First-principles data

compound & symmetry & method & result \\
\hline
Lu₃LaO₆ & R3 & r²SCAN & cell volume (hexagonal axes, Z = 3) 431.4 Å³; volume per atom 14.38 Å³ \\
In₂Y₆O & Fm-3m & r²SCAN+rVV10 & unit cell volume 900.0 Å³; number of formula units Z 4 \\
C5H5Br3GaN & P21/c & rVV10 & volume of the conventional unit cell (60 atoms) 966.2 Å³ \\
Al₃Pd₁₂W & P4/mmm & r²SCAN & unit-cell volume 234.1 Å³; number of atoms in the cell 16 \\
YYbAl2O6 & P-3m1 & MACE-MPA-0 (machine-learned potential) & unit cell volume (10 atoms) 120.4 Å³ \\
ordered Mg₀.₇₅Zn₁.₂₅PtO₄ & P2/m & HSE & cell volume (28 atoms) 308.6 Å³; volume per atom 11.02 Å³ \\
Ru₉MoTi₂ & P-3m1 & PET-MAD-S 1.6 (machine-learned potential) & unit cell volume 168.5 Å³; number of atoms in the cell 12; volume per atom 14.04 Å³ \\
InSn₂Au₃ & P-6m2 & PET-OMat-S (machine-learned potential) & volume of the unit cell (6 atoms) 142.6 Å³ \\